When CdZr2N (space group #166) is calculated with LDA, the unit cell volume (hexagonal axes, 12 atoms) is 200.1 Å³ and the volume per atom is 16.67 Å³.
We ran LDA+SOC on LaCu5 (space group F-43m) and found that its cell volume (24 atoms) is 342.0 Å³.
We ran SevenNet-0 (machine-learned potential) on Al3VO6 (space group #8) and found that its unit cell volume (Z = 2) is 191.6 Å³.
When YSc2S3 (space group #164) is calculated with r2SCAN, the volume of the conventional unit cell (Z = 1) is 112.8 Å³.
When Ag2ZnSiS2Te2 (space group #5) is calculated with r²SCAN+SOC, the unit cell volume is 397.1 Å³ and the number of formula units Z is 2.
We ran r2SCAN on Li2MgF4 (space group P4122) and found that its unit cell volume is 279.7 Å³, its number of atoms in the cell is 28 and its volume per atom is 9.990 Å³.
When ordered WGe0.5Si1.5 (space group #74) is calculated with PET-OMat-S (machine-learned potential), the unit cell volume (24 atoms) is 338.1 Å³.
When In2Al4P5Sb (space group #156) is calculated with PET-OMAD-S (machine-learned potential), the volume of the conventional unit cell is 280.2 Å³ and the number of formula units Z is 1.
When Mg3Zn2STe4 (space group Cm) is calculated with PET-MAD-S 1.6 (machine-learned potential), the unit-cell volume (20 atoms) is 583.5 Å³ and the volume per atom is 29.17 Å³.
When Cd3SSe2 (space group #119) is calculated with r2SCAN, the conventional cell volume is 332.6 Å³ and the number of formula units Z is 2.
When Hf2Ni4ZnGa (space group P-3m1) is calculated with r2SCAN, the volume of the unit cell is 112.6 Å³ and the number of formula units Z is 1.
We ran r2SCAN on NbCrMo4 (space group #65) and found that its cell volume (12 atoms) is 183.7 Å³ and its volume per atom is 15.31 Å³.